We ran r²SCAN on tetragonal PdNi₄ in I4/mmm and found that its magnetisation μ0M in r2SCAN is 0.68 T.